First-principles data

At the G₀W₀@HSE06 with spin-orbit coupling level, chalcopyrite zinc tin arsenide shows an E_inv (G0W0, negative for inverted bands) of 0.78 eV and a class margin from G₀W₀ quasiparticle energies of 0.78 eV.
According to PET-OMat-S (machine-learned potential), orthorhombic ordered Cd0.5Zn0.5Te [Pmm2] ((001) biaxial strain, ε = +2%) (remark: without LO-TO splitting) has a maximum zone-center phonon frequency (no LO-TO splitting) of 173 cm^-1.
According to r²SCAN, tin-119 Mössbauer spectra of rhombohedral Na8SnSi6O18 [R-3m] has an isomer shift at Sn nuclei (CaSnO3 or SnO2 standard) of -0.17 mm/s, a tin quadrupole splitting Δ of 0.13 mm/s, a principal EFG component Vzz at the Sn site of -1.62 ×10²¹ V/m² and an EFG asymmetry (Sn) of 0.00.
At the r²SCAN level, cubic NiPdAuZn [F-43m] shows a volume of 14 Å³/atom.
At the r²SCAN level, tetragonal Cu2MgSbS4 [I-42m] shows an unscreened Drude ħω_p of 1.76 eV, a minimum Drude plasma frequency over polarization directions of 1.30 eV, a first (lowest) plasmon energy of 18.40 eV, an interband threshold energy Eib of 0.54 eV, a solar-weighted absorptance of an optically thick sample of 74 % and a T_lum (film thickness 10 nm) of 57 %.
According to r²SCAN, orthorhombic GdRhSi(1 0 1) [Pnma] (outermost layer Gd2Si, subsurface Rh) has an E_surf of 1.1 J/m².
At the r2SCAN+SOC level, bromine at the nitrogen position (BrN) in marcasite-type ruthenium dinitride (1 of 16 replaced) shows a N(E) within ~0.4 eV of EF of 0.398 states/eV per atom.
According to G0W0+BSE, monoclinic C2I4O2Pt2 [C2/c] has a lowest dipole-allowed exciton energy of 2.688 eV.
According to r2SCAN+SOC, C17H13ClO6 [P-1] has a valence-band spin splitting of 0.00 meV, a valence-band spin-splitting constant of 0.00 eV Å, a SOC-induced conduction-band spin splitting of 0.00 meV and a linear spin-splitting coefficient of the conduction band of 0.00 eV Å.
According to r²SCAN, Ba3Zn2Al4 [P-6m2] has a μ0M of 0.008 T and a degree of spin polarisation at the Fermi energy of -15 %.
According to r²SCAN, cubic Fe5Co3 [Im-3m] has a wavelength of the dip in reflectivity of 530 nm and a reflectance at the dip of 50 %.
At the r2SCAN+rVV10 level, monoclinic Sr4UN4 [C2/m] shows a ΔEf of -1.2 eV/atom.
According to WC, tetragonal Ti3Mo4 [I4/mmm] ((001) biaxial strain, ε = +1.6%) has a N(E) within ~0.2 eV of EF of 1.123 states/eV per atom.
At the GGA-PBEsol level, orthorhombic SrMgZn2F8 [Cmmm] ((001)-plane biaxial strain: +2.4%, cell clamped out of plane) shows a lowest zone-center optical phonon frequency (negative if imaginary) of 61.52 cm^-1, an average high-frequency dielectric constant of 2.308 and a directionally averaged long-wavelength refractive index of 1.519.
At the r²SCAN level, monoclinic Ba4Mg3Ga2 [C2/m] shows an average Bader volume of Ba of 37.8 Å3, an average Bader volume of Mg of 27.6 Å3 and an average Bader volume of Ga of 46.8 Å3.
At the r²SCAN level, CaZn2Sn2 [C2/m] shows a real relative permittivity (n² − k²) at 633 nm of 0.85 and an ε2 at 633 nm of 35.